Crystal, Symmetry, Theory, Remark, Result
CeU3Pu2N6, C2/m, r2SCAN meta-GGA, -, distance to the convex hull 11 meV/atom; cohesive energy of the solid 6.21 eV atom⁻¹; N(EF) 0.61 per eV per atom; γ_band 17.3 mJ/(mol K²); calculated density 13 g/cm³; energy of formation including the spin-orbit interaction -1.612 eV atom⁻¹
RhCuSn4, I4/mcm, r2SCAN meta-GGA, -, distance to the convex hull 79 meV/atom; cohesive energy of the solid 3.85 eV atom⁻¹; N(EF) 0.26 per eV per atom; γ_band 3.66 mJ/(mol K²); calculated density 8.71 g/cm³; energy of formation including the spin-orbit interaction -0.120 eV atom⁻¹
Sc2HfNi4Ge4, Immm, r2SCAN meta-GGA, -, distance to the convex hull 21 meV/atom; cohesive energy of the solid 5.14 eV atom⁻¹; N(EF) 0.61 per eV per atom; γ_band 15.8 mJ/(mol K²); calculated density 8.10 g/cm³; energy of formation including the spin-orbit interaction -0.724 eV atom⁻¹
Sc3Au2Ga3, Cmcm, r2SCAN meta-GGA, -, distance to the convex hull 15 meV/atom; cohesive energy of the solid 4.19 eV atom⁻¹; N(EF) 0.47 per eV per atom; γ_band 8.80 mJ/(mol K²); calculated density 8.15 g/cm³; energy of formation including the spin-orbit interaction -0.784 eV atom⁻¹
HfTi3C2Se2, P3m1, r2SCAN meta-GGA, -, distance to the convex hull 11 meV/atom; cohesive energy of the solid 6.32 eV atom⁻¹; N(EF) 0.23 per eV per atom; γ_band 4.24 mJ/(mol K²); calculated density 7.44 g/cm³; energy of formation including the spin-orbit interaction -1.230 eV atom⁻¹
SrMg2In6, Immm, r2SCAN meta-GGA, -, distance to the convex hull 40 meV/atom; cohesive energy of the solid 2.43 eV atom⁻¹; N(EF) 0.32 per eV per atom; γ_band 6.75 mJ/(mol K²); calculated density 5.53 g/cm³
Ni8In, I4/mmm, r2SCAN meta-GGA, -, distance to the convex hull 69 meV/atom; cohesive energy of the solid 4.38 eV atom⁻¹; N(EF) 1.11 per eV per atom; γ_band 23.49 mJ/(mol K²); calculated density 9.40 g/cm³
CuAu5Zn6, Immm, r2SCAN meta-GGA, -, distance to the convex hull 19 meV/atom; cohesive energy of the solid 2.68 eV atom⁻¹; N(EF) 0.23 per eV per atom; γ_band 6.4 mJ/(mol K²); calculated density 13.16 g/cm³; energy of formation including the spin-orbit interaction -0.201 eV atom⁻¹
Nb2MnRu3, P63/mmc, r2SCAN meta-GGA, -, distance to the convex hull 181 meV/atom; cohesive energy of the solid 5.96 eV atom⁻¹; N(EF) 1.03 per eV per atom; γ_band 14.58 mJ/(mol K²); calculated density 9.97 g/cm³
Zr5Sn3Se, P63/mcm, r2SCAN meta-GGA, -, distance to the convex hull 0.0 meV/atom; cohesive energy of the solid 5.41 eV atom⁻¹; N(EF) 0.36 per eV per atom; γ_band 7.65 mJ/(mol K²); calculated density 7.60 g/cm³; energy of formation including the spin-orbit interaction -0.887 eV atom⁻¹
PdAg3Au2, P6/mmm, r2SCAN meta-GGA, -, distance to the convex hull 93 meV/atom; cohesive energy of the solid 3.27 eV atom⁻¹; N(EF) 0.28 per eV per atom; γ_band 4.02 mJ/(mol K²); calculated density 13.29 g/cm³; energy of formation including the spin-orbit interaction -0.011 eV atom⁻¹
Sc2Zn5Al, Amm2, r2SCAN meta-GGA, -, distance to the convex hull 37 meV/atom; cohesive energy of the solid 2.72 eV atom⁻¹; N(EF) 0.43 per eV per atom; γ_band 8.08 mJ/(mol K²); calculated density 5.66 g/cm³
IrZn3, Pmmn, r2SCAN meta-GGA, -, distance to the convex hull 9 meV/atom; cohesive energy of the solid 3.15 eV atom⁻¹; N(EF) 0.33 per eV per atom; γ_band 3.12 mJ/(mol K²); calculated density 11.79 g/cm³; energy of formation including the spin-orbit interaction -0.254 eV atom⁻¹
La2ScMg6, P6/mmm, r2SCAN meta-GGA, -, distance to the convex hull 70 meV/atom; cohesive energy of the solid 2.53 eV atom⁻¹; N(EF) 0.89 per eV per atom; γ_band 18.90 mJ/(mol K²); calculated density 3.23 g/cm³
Zr3Zn5, Cmmm, r2SCAN meta-GGA, -, distance to the convex hull 106 meV/atom; cohesive energy of the solid 3.31 eV atom⁻¹; N(EF) 0.38 per eV per atom; γ_band 7.20 mJ/(mol K²); calculated density 7.16 g/cm³
ErIr2Si2, I4/mmm, r2SCAN meta-GGA, 4f levels left out, distance to the convex hull 0.0 meV/atom; N(EF) 0.35 per eV per atom; γ_band 4.10 mJ/(mol K²); calculated density 12.49 g/cm³; energy of formation including the spin-orbit interaction -1.157 eV atom⁻¹
Y2Ni12P7, P-6, r2SCAN meta-GGA, -, distance to the convex hull 0.0 meV/atom; cohesive energy of the solid 4.99 eV atom⁻¹; N(EF) 0.47 per eV per atom; γ_band 23.3 mJ/(mol K²); calculated density 7.12 g/cm³
Zr2CuB2, Cmmm, r2SCAN meta-GGA, -, distance to the convex hull 54 meV/atom; cohesive energy of the solid 6.18 eV atom⁻¹; N(EF) 0.44 per eV per atom; γ_band 5.15 mJ/(mol K²); calculated density 6.73 g/cm³
Y3ZrAg2, P4/mmm, r2SCAN meta-GGA, -, distance to the convex hull 61 meV/atom; cohesive energy of the solid 4.12 eV atom⁻¹; N(EF) 0.79 per eV per atom; γ_band 11.16 mJ/(mol K²); calculated density 6.30 g/cm³
ZrZnGe2, P4/nmm, r2SCAN meta-GGA, -, distance to the convex hull 5 meV/atom; cohesive energy of the solid 4.20 eV atom⁻¹; N(EF) 0.14 per eV per atom; γ_band 1.28 mJ/(mol K²); calculated density 7.28 g/cm³
Ca2AuAs2, C2/m, r2SCAN meta-GGA, -, distance to the convex hull 96 meV/atom; cohesive energy of the solid 3.68 eV atom⁻¹; N(EF) 0.05 per eV per atom; γ_band 0.55 mJ/(mol K²); calculated density 5.99 g/cm³; energy of formation including the spin-orbit interaction -1.022 eV atom⁻¹
MgZnAl2, Pnma, r2SCAN meta-GGA, -, distance to the convex hull 67 meV/atom; cohesive energy of the solid 2.59 eV atom⁻¹; N(EF) 0.31 per eV per atom; γ_band 2.92 mJ/(mol K²); calculated density 3.40 g/cm³
TiNi4As2, P42/mnm, r2SCAN meta-GGA, -, distance to the convex hull 42 meV/atom; cohesive energy of the solid 4.58 eV atom⁻¹; N(EF) 0.70 per eV per atom; γ_band 11.55 mJ/(mol K²); calculated density 8.11 g/cm³
Ti3V3C, Fd-3m, r2SCAN meta-GGA, -, distance to the convex hull 115 meV/atom; cohesive energy of the solid 5.32 eV atom⁻¹; N(EF) 0.98 per eV per atom; γ_band 16.17 mJ/(mol K²); calculated density 5.33 g/cm³